Task: estimate the DFT-r2SCAN result for rock-salt LaTe in Fm-3m.
Answer: unit cell volume 273.9 Å³ and number of formula units Z 4

Q: What does PET-MAD-S 1.6 (machine-learned potential) give for FrLaO2 in P63/mmc?
A: The cell volume (Z = 2) is 177.0 Å³.